Simulation summary

crystal & space group & functional & remark & convex hull distance ΔE$_{hull}$ [meV atom⁻¹] & ρ$_{calc}$ [g/cc] \\
\hline
CoPrLi$_{2}$H$_{8}$ & #164 & DFT-r2SCAN & 4f levels left out & 0.0 & 3.67 \\